DFT results

We ran r²SCAN with HSE06's shift on amorphous Si75N25 at 2.397 g/cm³ (remark: a learned potential made the glass; this method failed a lab check: refractive index) and found that its real part of the refractive index at 633 nm is 3.463.
We ran r2SCAN meta-GGA on CaIrSn (P-62m) and found that its CIE L* is 81, its redness (a*) is 1, its b* is 7 and its CIE 1976 a,b chroma is 7.
We ran anisotropic Eliashberg theory in r²SCAN on Li3BO (R-3m) (spin-orbit: if heavy) and found that its r2SCAN superconducting critical temperature from the anisotropic Eliashberg equations with any spin–orbit coupling (SOC) correction applied is 20.8 K.
When AgMg2GeSe4 (I-42m) is calculated with r²SCAN+rVV10, the Drude plasma frequency is 1.33 eV, the RMS Fermi velocity is 2.30 ×10⁵ m/s, the ρλ is 68.5 ×10⁻¹⁶ Ω m², the min. plasma freq. is 0.88 eV, the highest plasma frequency ωp in any direction is 1.51 eV and the figure of merit ρλ along the optimal transport axis is 54.5 ×10⁻¹⁶ Ω m².
When Sc2AsTe (R-3m) is calculated with r2SCAN meta-GGA, the temperature coefficient of resistivity at 300 K is 0.37 % per K, the ρ(77 K) is 3.2 μΩ cm, the lowest 8 nm nanowire resistivity among the three axes at 300 K is 37 μΩ cm, the current-weighted electron mean free path at 300 K is 7.7 nm, the Drude scattering time τ at 300 K is 14 fs and the κe (Wiedemann–Franz, 300 K) is 30 W m-1 K-1.
We ran r²SCAN+rVV10 on ordered Sr4As2.5P0.5 (I-4) and found that its shortest Sr–P bond length is 3.08 Å and its shortest Sr–As bond length is 3.12 Å.
We ran r²SCAN+U on Mg14ZnCrO16 (Pmmm) and found that its elastic constant C11 is 289 GPa, its elastic constant C12 is 109 GPa, its elastic constant C13 is 113 GPa, its elastic constant C22 is 311 GPa, its elastic constant C23 is 95.0 GPa and its elastic constant C33 is 278 GPa.
When CuCd2InSe4 (Cm) (+2% biaxial strain in the (010) plane) is calculated with BEEF-vdW, the ΔE vs. the undeformed cell is 4.783 meV/atom and the average in-plane stress (tensile positive) is 1.365 GPa.
We ran r2SCAN meta-GGA on TbMn6Ge6 (P6/mmm) (remark: 4f levels left out) and found that its calculated band-gap energy is 0.00 eV.
When a (100) slab of Ti3Ta (Imm2) (7.0 Å film) is calculated with rev-vdW-DF2, the DOS near EF (about ±0.2 eV) is 1.537 states/eV per atom.
We ran r²SCAN+rVV10 on a hexagonal WN(10-10)/monoclinic BiS2(10-1) stack and found that its shortest nearest-neighbour distance across the interface is 2.33 Å and its dipole-induced potential shift at the interface is 0.18 eV.
We ran HSE06 hybrid DFT on Zr2N (I41/amd) (+3% biaxial strain in the (001) plane) (remark: without LO-TO splitting) and found that its highest optical phonon frequency at Γ is 550 cm⁻¹.